FeZn6Ga6 (C2/m) | v2-sregTM (remark: another spin order may be lower) | total magnetic moment: 1.22 μB per formula unit
Al₃AuCu₂O₆ (P3̄m1, no. 164) | DFT (r2SCAN) | total magnetic moment: 0.00 μB per formula unit